hexagonal Sc3Ru2PdGa3 [P-62m]
functional: r2SCAN meta-GGA
absorption cross section per unit volume of a small sphere in water from 400 to 700 nm: 15 μm²/μm³
absorption cross section per unit volume of a small sphere in water from 700 to 1350 nm: 6.1 μm²/μm³

Sr2Pd4CuSi3 [P-4m2]
functional: r2SCAN meta-GGA
absorption cross section per unit volume of a small sphere in water from 400 to 700 nm: 31 μm²/μm³
absorption cross section per unit volume of a small sphere in water from 700 to 1350 nm: 5.6 μm²/μm³

tetragonal BaCo2P2 [I4/mmm]
functional: r2SCAN meta-GGA
absorption cross section per unit volume of a small sphere in water from 400 to 700 nm: 22 μm²/μm³
absorption cross section per unit volume of a small sphere in water from 700 to 1350 nm: 11 μm²/μm³

tetragonal Nb5Ge3 [I4/mcm]
functional: r2SCAN meta-GGA
absorption cross section per unit volume of a small sphere in water from 400 to 700 nm: 12 μm²/μm³
absorption cross section per unit volume of a small sphere in water from 700 to 1350 nm: 4.3 μm²/μm³

Hf [R-3m]
functional: r2SCAN meta-GGA
absorption cross section per unit volume of a small sphere in water from 400 to 700 nm: 15 μm²/μm³
absorption cross section per unit volume of a small sphere in water from 700 to 1350 nm: 4.9 μm²/μm³

orthorhombic Ca6PdZn5 [Cmmm]
functional: r2SCAN meta-GGA
absorption cross section per unit volume of a small sphere in water from 400 to 700 nm: 36 μm²/μm³
absorption cross section per unit volume of a small sphere in water from 700 to 1350 nm: 4.9 μm²/μm³

rhombohedral Sr2Ir3Sn [R-3m]
functional: r2SCAN meta-GGA
absorption cross section per unit volume of a small sphere in water from 400 to 700 nm: 24 μm²/μm³
absorption cross section per unit volume of a small sphere in water from 700 to 1350 nm: 4.0 μm²/μm³

Mg2AgSn2 [Cmmm]
functional: r2SCAN meta-GGA
absorption cross section per unit volume of a small sphere in water from 400 to 700 nm: 8.6 μm²/μm³
absorption cross section per unit volume of a small sphere in water from 700 to 1350 nm: 1.1 μm²/μm³